{"compound": "Hg", "space_group": "Immm", "method": "DFT-r2SCAN", "unit-cell volume [Å³]": 159.3, "number of atoms in the cell": 6, "volume per atom [Å³]": 26.55}
{"compound": "HgLaAsO", "space_group": "P4/nmm, tetragonal", "method": "DFT-HSE06", "unit-cell volume [Å³]": 166.2, "number of formula units Z": 2}
{"compound": "MnMg₃O₄", "space_group": "Pm3̄m, cubic", "method": "SevenNet-l3i5 (machine-learned potential)", "unit-cell volume [Å³]": 81.61, "number of formula units Z": 1}
{"compound": "SnCaSr", "space_group": "P6̄2m, hexagonal", "method": "DFT-PBE", "unit-cell volume (Z = 3) [Å³]": 319.3, "volume per atom [Å³]": 35.48}
{"compound": "CuRhBa₂", "space_group": "Amm2, orthorhombic", "method": "DFT-r2SCAN", "unit-cell volume (8 atoms) [Å³]": 240.4}
{"compound": "KPbPS4", "space_group": "Pnma", "method": "r2SCAN+rVV10", "unit-cell volume [Å³]": 715.1, "number of formula units Z": 4}
{"compound": "Bi₂Fe", "space_group": "I4/mcm, tetragonal", "method": "DFT-r2SCAN", "unit-cell volume [Å³]": 285.1, "number of formula units Z": 4}
{"compound": "linzhiite (FeSi₂)", "method": "PET-OMat-S (machine-learned potential)", "unit-cell volume [Å³]": 37.55, "number of atoms in the cell": 3}
{"compound": "HfNi₂Sb", "space_group": "P6₃/mmc, hexagonal", "method": "DFT-r2SCAN", "unit-cell volume (Z = 2) [Å³]": 124.4}
{"compound": "Sn₂GeSi₅", "space_group": "R3m, rhombohedral", "method": "r2SCAN+SOC", "unit-cell volume (hexagonal axes) [Å³]": 571.6, "number of formula units Z": 3, "volume per atom [Å³]": 23.82}
{"compound": "hcp Co", "space_group": "P6₃/mmc, hexagonal", "method": "DFT (LDA)", "unit-cell volume [Å³]": 20.22, "number of atoms in the cell": 2, "volume per atom [Å³]": 10.11}
{"compound": "LT-PtTiGe", "method": "DFT-HSE06", "unit-cell volume (Z = 4) [Å³]": 208.5}
{"compound": "V₂Sc", "space_group": "P6/mmm, hexagonal", "method": "CHGNet 0.3.0 (machine-learned potential)", "unit-cell volume (Z = 1) [Å³]": 50.95, "volume per atom [Å³]": 16.98}
{"compound": "SnLa₃O₂", "space_group": "I4/mmm, tetragonal", "method": "DFT-r2SCAN", "unit-cell volume [Å³]": 285.0, "number of atoms in the cell": 12, "volume per atom [Å³]": 23.75}
{"compound": "Ir4Cd3Si", "space_group": "I4/mmm", "method": "DFT-PBEsol", "unit-cell volume (Z = 2) [Å³]": 245.2}
{"compound": "FeBaF₄", "space_group": "Cmc2₁, orthorhombic", "method": "r2SCAN+D4", "unit-cell volume (Z = 4) [Å³]": 360.0, "volume per atom [Å³]": 15.00}
{"compound": "LiInO", "space_group": "P4/mmm, tetragonal", "method": "DFT-r2SCAN", "unit-cell volume (3 atoms) [Å³]": 40.17}
{"compound": "CuAuCo", "space_group": "P3m1, trigonal", "method": "DFT-HSE06", "unit-cell volume (Z = 1) [Å³]": 43.69}
{"compound": "anatase TiO2", "space_group": "I41/amd", "method": "LDA+U", "unit-cell volume [Å³]": 134.5, "number of formula units Z": 4}
{"compound": "AuPtTi", "space_group": "P4/nmm, tetragonal", "method": "DFT-PBEsol", "unit-cell volume [Å³]": 95.09, "number of formula units Z": 2}
{"compound": "Fe₂O₃", "space_group": "R3̄c, rhombohedral", "method": "rigid-ion Morse (force field)", "unit-cell volume (hexagonal axes, 30 atoms) [Å³]": 285.1}
{"compound": "NiAu14In", "space_group": "Amm2", "method": "DFT-r2SCAN", "unit-cell volume (Z = 2) [Å³]": 554.2, "volume per atom [Å³]": 17.32}
{"compound": "Cu₂AuMg", "space_group": "I4/mmm, tetragonal", "method": "MACE-MPA-0 (machine-learned potential)", "unit-cell volume [Å³]": 118.9, "number of formula units Z": 2}
{"compound": "Pt₃Mg₂Ca", "space_group": "P4/mmm, tetragonal", "method": "DFT-PBEsol", "unit-cell volume (6 atoms) [Å³]": 100.2}